Computed values

ZnSbF₅ (space group P2₁/c) by r2SCAN meta-GGA -> Sb quadrupolar coupling magnitude 322 MHz, highest ν_NQR(Sb) 96.6 MHz
VPd₉Bi₂ (space group P4/mmm) by r2SCAN meta-GGA -> Bi quadrupolar coupling magnitude 44.1 MHz, highest ν_NQR(Bi) 7.35 MHz
C₈H₈CoN₄O₂S₂ (space group P2₁/c) by r2SCAN+rVV10 -> O quadrupolar coupling magnitude 15.7 MHz, highest ν_NQR(O) 4.48 MHz, Vzz at the S nucleus 21.0 ×10²¹ V/m², EFG asymmetry (S) 0.23, S quadrupolar coupling magnitude 35.2 MHz, highest ν_NQR(S) 17.8 MHz
Ba3Mn2NbO9 (space group C2/m) by r2SCAN+U -> Nb quadrupolar coupling magnitude 64.0 MHz, highest ν_NQR(Nb) 10.7 MHz